According to r2SCAN, Ni2CoSi [P2_1/m] has a ρλ product along the least favorable axis of 11.5 ×10⁻¹⁶ Ω m² and a degree of transport spin polarisation of 66 %.

At the r2SCAN+rVV10 level, Ra3As2S8 [P-3m1] shows an E_above_hull of 0.0 meV atom⁻¹, a cohesive energy of the solid of 4.04 eV atom⁻¹, a density of 4.99 g/cm3 and an E_form (SOC) of -1.290 eV atom⁻¹.

According to r2SCAN, Mn at the Cu position in CuAl7 [P4/mmm] (1/8 substitution) has an energy of substitution of -0.47 eV.

According to r2SCAN, Ba6PtAgAu [P-31c] has a calculated band gap including spin-orbit coupling of 0.00 eV.